Calculated properties

Task: estimate the DFT (r2SCAN) result for Y$_2$NiRh$_3$Ga$_4$ (P$\bar{4}$m2, No. 115).
Answer: compression modulus 134 GPa